Compound & Space group & Method & Cell volume per atom [A^3/atom] \\
\hline
orthorhombic WNi$_{3}$ & Pmmn & DFT (PBEsol) & 11.5 \\
orthorhombic TiTa$_{2}$Ir & Ama2 & r2SCAN meta-GGA & 16.5 \\